DFT results

* Sc4MgRh2Pd intermetallic [R-3m, No. 166]: DFT-r2SCAN interband imaginary permittivity ε″ at 0.5 eV 64, interband imaginary permittivity ε″ at 0.75 eV 70, interband imaginary permittivity ε″ at 1 eV 32, interband imaginary permittivity ε″ at 1.25 eV 16, interband imaginary permittivity ε″ at 1.5 eV 12, interband imaginary permittivity ε″ at 2 eV 11
* Y4GePSe2 [P2/m, No. 10]: DFT-r2SCAN interband imaginary permittivity ε″ at 3 eV 7.6, interband imaginary permittivity ε″ at 5 eV 7.2
* Y3AsP2 [I4/mmm, No. 139]: DFT-r2SCAN interband imaginary permittivity ε″ at 3 eV 9.0, interband imaginary permittivity ε″ at 5 eV 8.8
* Sr2IrIn3 intermetallic [P6_3/mmc, No. 194]: DFT-r2SCAN interband imaginary permittivity ε″ at 3 eV 12, interband imaginary permittivity ε″ at 5 eV 7.1
* SrCa2Zn [P4mm]: DFT-r2SCAN interband imaginary permittivity ε″ at 3 eV 4.0, interband imaginary permittivity ε″ at 5 eV 3.3
* yttrium platinum gallium germanide (YPt2GaGe) [P4/nmm, No. 129]: DFT-r2SCAN interband imaginary permittivity ε″ at 0.5 eV 55, interband imaginary permittivity ε″ at 0.75 eV 53, interband imaginary permittivity ε″ at 1 eV 43, interband imaginary permittivity ε″ at 1.25 eV 32, interband imaginary permittivity ε″ at 1.5 eV 24, interband imaginary permittivity ε″ at 2 eV 17
* IrPt4Cu3 [I4/mmm]: DFT-r2SCAN interband imaginary permittivity ε″ at 0.5 eV 131, interband imaginary permittivity ε″ at 0.75 eV 77, interband imaginary permittivity ε″ at 1 eV 71, interband imaginary permittivity ε″ at 1.25 eV 82, interband imaginary permittivity ε″ at 1.5 eV 48, interband imaginary permittivity ε″ at 2 eV 26
* Zr2TiV intermetallic [Fm-3m, No. 225]: DFT-r2SCAN interband imaginary permittivity ε″ at 3 eV 17, interband imaginary permittivity ε″ at 5 eV 9.4
* Nb12PdAl3 [Pmmm]: DFT-r2SCAN interband imaginary permittivity ε″ at 0.5 eV 145, interband imaginary permittivity ε″ at 0.75 eV 75, interband imaginary permittivity ε″ at 1 eV 51, interband imaginary permittivity ε″ at 1.25 eV 42, interband imaginary permittivity ε″ at 1.5 eV 37, interband imaginary permittivity ε″ at 2 eV 29
* SrLaAgIn [F-43m]: DFT-r2SCAN interband imaginary permittivity ε″ at 0.5 eV 13, interband imaginary permittivity ε″ at 0.75 eV 30, interband imaginary permittivity ε″ at 1 eV 28, interband imaginary permittivity ε″ at 1.25 eV 17, interband imaginary permittivity ε″ at 1.5 eV 18, interband imaginary permittivity ε″ at 2 eV 20
* RuNb4S8 [P63/mmc]: DFT-r2SCAN interband imaginary permittivity ε″ at 3 eV 9.8, interband imaginary permittivity ε″ at 5 eV 11
* platinum tin antimonide (Pt2SnSb) [P-6m2, No. 187]: DFT-r2SCAN interband imaginary permittivity ε″ at 3 eV 8.5, interband imaginary permittivity ε″ at 5 eV 9.8
* Ti3Ni2Ir2 intermetallic [C2/m, No. 12]: DFT-r2SCAN interband imaginary permittivity ε″ at 3 eV 25, interband imaginary permittivity ε″ at 5 eV 11
* Mg2AgAu4Al [R-3m]: DFT-r2SCAN interband imaginary permittivity ε″ at 3 eV 4.0, interband imaginary permittivity ε″ at 5 eV 3.4
* Sr3Mg2Al7 intermetallic [R-3m, No. 166]: DFT-r2SCAN interband imaginary permittivity ε″ at 3 eV 13, interband imaginary permittivity ε″ at 5 eV 3.4
* gadolinium gallium germanide (Gd2GaGe) [Amm2, No. 38]: DFT-r2SCAN interband imaginary permittivity ε″ at 3 eV 15, interband imaginary permittivity ε″ at 5 eV 9.1
* Zn2In2Sn intermetallic [P4/mbm, No. 127]: DFT-r2SCAN interband imaginary permittivity ε″ at 0.5 eV 193, interband imaginary permittivity ε″ at 0.75 eV 138, interband imaginary permittivity ε″ at 1 eV 76, interband imaginary permittivity ε″ at 1.25 eV 49, interband imaginary permittivity ε″ at 1.5 eV 32, interband imaginary permittivity ε″ at 2 eV 17
* strontium iridium silver antimonide (Sr2Ir3AgSb4) [P-4m2, No. 115]: DFT-r2SCAN interband imaginary permittivity ε″ at 3 eV 6.2, interband imaginary permittivity ε″ at 5 eV 8.4
* ScZr2Sb2 [P4/mbm]: DFT-r2SCAN interband imaginary permittivity ε″ at 3 eV 13, interband imaginary permittivity ε″ at 5 eV 11
* Ni6InBi intermetallic [P4/mmm, No. 123]: DFT-r2SCAN interband imaginary permittivity ε″ at 0.5 eV 50, interband imaginary permittivity ε″ at 0.75 eV 80, interband imaginary permittivity ε″ at 1 eV 79, interband imaginary permittivity ε″ at 1.25 eV 66, interband imaginary permittivity ε″ at 1.5 eV 42, interband imaginary permittivity ε″ at 2 eV 18
* terbium rhodium boride (TbRh4B4) [P4_2/nmc, No. 137]: DFT-r2SCAN interband imaginary permittivity ε″ at 3 eV 16, interband imaginary permittivity ε″ at 5 eV 9.0
* zirconium platinum hydride (ZrPtH) [P4/nmm, No. 129]: DFT-r2SCAN interband imaginary permittivity ε″ at 3 eV 17, interband imaginary permittivity ε″ at 5 eV 13
* Mg2Pt9Cu intermetallic [P4/mmm, No. 123]: DFT-r2SCAN interband imaginary permittivity ε″ at 3 eV 12, interband imaginary permittivity ε″ at 5 eV 4.4
* calcium silver germanide (Ca2AgGe3) [Fmmm, No. 69]: DFT-r2SCAN interband imaginary permittivity ε″ at 3 eV 14, interband imaginary permittivity ε″ at 5 eV 6.7
* dysprosium nickel phosphide (DyNi4P2) [P4_2/mnm, No. 136]: DFT-r2SCAN interband imaginary permittivity ε″ at 0.5 eV 108, interband imaginary permittivity ε″ at 0.75 eV 51, interband imaginary permittivity ε″ at 1 eV 29, interband imaginary permittivity ε″ at 1.25 eV 24, interband imaginary permittivity ε″ at 1.5 eV 20, interband imaginary permittivity ε″ at 2 eV 13
* C49 titanium disilicide: DFT-r2SCAN interband imaginary permittivity ε″ at 0.5 eV 23, interband imaginary permittivity ε″ at 0.75 eV 22, interband imaginary permittivity ε″ at 1 eV 23, interband imaginary permittivity ε″ at 1.25 eV 26, interband imaginary permittivity ε″ at 1.5 eV 28, interband imaginary permittivity ε″ at 2 eV 24
* FeCoAl2 intermetallic [Pmma, No. 51]: DFT-r2SCAN interband imaginary permittivity ε″ at 3 eV 10, interband imaginary permittivity ε″ at 5 eV 9.0
* DyNiAl4 intermetallic [Cmcm, No. 63]: DFT-r2SCAN interband imaginary permittivity ε″ at 3 eV 18, interband imaginary permittivity ε″ at 5 eV 8.2
* Rh2IrAu intermetallic [P4/mmm, No. 123]: DFT-r2SCAN interband imaginary permittivity ε″ at 3 eV 15, interband imaginary permittivity ε″ at 5 eV 5.3
* strontium scandium iridium germanide (Sr2ScIr4Ge3) [P-4m2, No. 115]: DFT-r2SCAN interband imaginary permittivity ε″ at 3 eV 15, interband imaginary permittivity ε″ at 5 eV 7.4
* Nb2Pd4Pt intermetallic [C2/m, No. 12]: DFT-r2SCAN interband imaginary permittivity ε″ at 0.5 eV 53, interband imaginary permittivity ε″ at 0.75 eV 38, interband imaginary permittivity ε″ at 1 eV 30, interband imaginary permittivity ε″ at 1.25 eV 32, interband imaginary permittivity ε″ at 1.5 eV 29, interband imaginary permittivity ε″ at 2 eV 27
* Sr2MgZn3 [Fmmm]: DFT-r2SCAN interband imaginary permittivity ε″ at 3 eV 4.4, interband imaginary permittivity ε″ at 5 eV 2.8